{"compound": "BaCo₆Ga₁₂", "space_group": "R3̄m", "method": "r²SCAN", "mean Bader basin volume (Ba) [Å³]": 25.3, "mean Bader basin volume (Co) [Å³]": 14.1, "mean Bader basin volume (Ga) [Å³]": 15.3}